We ran r2SCAN+rVV10 on Mg4MnTe5 (space group #82) (remark: the magnetic order is undecided) and found that its M_tot is 5.0 μB per formula unit.